First-principles data

At the mBEEF level, MgCdS2 in P-4m2 shows a unit cell volume of 96.45 Å³ and a number of atoms in the cell of 4.
At the HSEsol level, Pb7MnGa16Te16Se16 in C2, monoclinic shows a conventional cell volume of 3214 Å³ and a number of atoms in the cell of 112.
At the vdW-DF-C09 level, MgSnS3 in R3m shows a cell volume (hexagonal axes) of 312.1 Å³, a number of formula units Z of 3 and a volume per atom of 20.80 Å³.
According to r2SCAN meta-GGA, La5Tl3 in I4/mcm, tetragonal has a unit cell volume (Z = 4) of 1065 Å³.
According to GGA-PBEsol, HfTi2Zn2Al2 in C2/m, monoclinic has a unit cell volume (28 atoms) of 447.2 Å³ and a volume per atom of 15.97 Å³.
According to PBE+D3(BJ), zinc-blende BP in F-43m, cubic has a cell volume (Z = 4) of 93.45 Å³ and a volume per atom of 11.68 Å³.
According to r2SCAN meta-GGA, Y2AgP2O in C2/m, monoclinic has a volume of the conventional unit cell of 447.8 Å³, a number of atoms in the cell of 24 and a volume per atom of 18.66 Å³.
At the SevenNet-l3i5 (machine-learned potential) level, rock-salt YAs shows a cell volume (8 atoms) of 199.0 Å³.
According to r2SCAN+rVV10, GaGe2Bi in I-42d, tetragonal has a cell volume V of 433.6 Å³ and a number of atoms in the cell of 16.
At the r2SCAN meta-GGA level, HfVIr in Cmcm, orthorhombic shows a unit cell volume of 387.4 Å³ and a number of atoms in the cell of 24.
At the GGA-PBEsol level, BaS in P63/mmc shows a unit cell volume (4 atoms) of 125.3 Å³ and a volume per atom of 31.32 Å³.
At the r2SCAN+U level, CuMn2CrO6 in C2/m, monoclinic shows a cell volume V (20 atoms) of 246.6 Å³.
According to r2SCAN meta-GGA, RhPt5Cu2Al2 in Amm2, orthorhombic has a unit cell volume of 278.0 Å³ and a number of atoms in the cell of 20.
According to PBE+D3, Li2ZnSnSe4 in Pc, monoclinic has a cell volume V (16 atoms) of 385.4 Å³ and a volume per atom of 24.09 Å³.
According to rVV10, HfMoSe4 in C2/m, monoclinic has a volume of the unit cell of 280.0 Å³ and a number of formula units Z of 2.
According to r2SCAN+U+rVV10, Sn2VO6 in P42/mnm has a unit cell volume (Z = 2) of 202.3 Å³.
At the r2SCANh level, Ag16Zn8ZrSi7Se32 in I-4, tetragonal shows a volume of the unit cell of 3124 Å³, a number of atoms in the cell of 128 and a volume per atom of 24.41 Å³.
At the PET-MAD-S 1.6 (machine-learned potential) level, CaZnSeTe in R3m shows a unit cell volume (hexagonal axes) of 302.1 Å³ and a number of atoms in the cell of 12.
According to DFT-LDA, CsCl-type TlCl has a unit cell volume of 50.01 Å³ and a number of formula units Z of 1.
At the r2SCAN+rVV10 level, CsAlGe3O8 in P-1, triclinic shows a cell volume (Z = 6) of 947.7 Å³.
At the rev-vdW-DF2 level, Ag8SnSe6 in Pmn21, orthorhombic (remark: it relaxed far from the starting structure) shows a unit cell volume (Z = 2) of 690.0 Å³.
At the GGA-PBEsol level, Cs2TaCl6 in Fm-3m shows a unit cell volume of 1066 Å³, a number of formula units Z of 4 and a volume per atom of 29.61 Å³.
According to HSE06+D3, IrSF in P3m1, trigonal has a volume of the unit cell of 47.32 Å³ and a number of formula units Z of 1.
According to DFT-LDA, Nb6C5N in C2/m has a volume of the unit cell (24 atoms) of 258.7 Å³.